Calculated properties

orthorhombic O9PoSb3 in Cmcm was studied in r²SCAN, where its ΔE_hull equals 49 meV/atom, its cohesion energy equals 4.04 eV atom⁻¹, its crystallographic density D_x equals 7.02 g/cc and its energy of formation including the spin-orbit interaction equals -1.292 eV atom⁻¹.